* ordered Si0.5Ge0.5 (Pmma, no. 51), (001) biaxial strain, ε = -1%: DFT-PBEsol longitudinal wave speed cL in a polycrystal 6.370 km s⁻¹, transverse sound velocity vt of the polycrystalline aggregate 3.779 km s⁻¹, Debye temperature from elastic constants 451.5 K
* zinc-blende copper(I) bromide: PET-OMAD-S+D3(BJ) (machine-learned potential) longitudinal wave speed cL in a polycrystal 3.584 km s⁻¹, transverse sound velocity vt of the polycrystalline aggregate 1.242 km s⁻¹, Debye temperature from elastic constants 152.4 K [experimental value: longitudinal speed of sound = 3.33 km/s (single crystal, low temperature, resonant Brillouin scattering), Debye temperature = 207 K (300 K)]